First-principles data

Formula  Symmetry  Functional  Result
Na₂Np₂O₇Sr  I4/mmm  r²SCAN  unit cell volume 369.1 Å³; number of atoms in the cell 24; volume per atom 15.38 Å³
NdMn5In  C2/m  PBE  unit cell volume 462.0 Å³; number of atoms in the cell 28
AsLi₂Rb  R-3m  PBEsol+D3(BJ)  unit cell volume (hexagonal axes) 279.1 Å³; number of formula units Z 3; volume per atom 23.26 Å³
MgSnN2  Cm  PET-OMAD-S+D3(BJ) (machine-learned potential)  unit cell volume 219.0 Å³; number of formula units Z 4
Mg4Zn3O7  I4/mmm  r²SCAN  unit cell volume 265.5 Å³; number of formula units Z 2
C₇Si₅  P3m1  PBEsol  unit cell volume (12 atoms) 111.9 Å³; volume per atom 9.324 Å³
EuGe₂Mg₂  I4/mmm  PBEsol  unit cell volume 217.7 Å³; number of atoms in the cell 10
GeMnO₅Sr  P6₃/mmc  r2SCAN+U  unit cell volume 381.1 Å³; number of formula units Z 4
TeSe2  R-3m  r2SCAN+D3(BJ)  unit cell volume (hexagonal axes) 496.9 Å³; number of formula units Z 6; volume per atom 27.61 Å³
anti-Ruddlesden–Popper Bi₂Ca₄O  -  PET-OMat-S (machine-learned potential)  unit cell volume (Z = 2) 378.5 Å³
Bi₂Cl₈Hg₃S₂  C2/m  PET-OMAD-S+D3(BJ) (machine-learned potential)  unit cell volume (Z = 2) 753.7 Å³
AlB2-type B₂Be  -  r²SCAN  unit cell volume 21.39 Å³; number of atoms in the cell 3; volume per atom 7.130 Å³
TiCrRh2  Fm-3m  PBE  unit cell volume 232.8 Å³; number of atoms in the cell 16
CsNa2H2F  Immm  LDA  unit cell volume (Z = 2) 204.9 Å³; volume per atom 17.08 Å³
S₄Se₂Ti₂Zr  P3m1  r2SCAN+D3(BJ)  unit cell volume (9 atoms) 190.8 Å³
HfO₈Zr₃  C2/c  PBEsol  unit cell volume 529.1 Å³; number of formula units Z 4; volume per atom 11.02 Å³